First-principles data

Formula  Space group  Functional  C11 [GPa]  C12 [GPa]  C13 [GPa]  C33 [GPa]  C44 [GPa]  C66 [GPa]
SrHfZrIr2  I-4m2  r2SCAN  152  118  90.7  168  31.9  47.5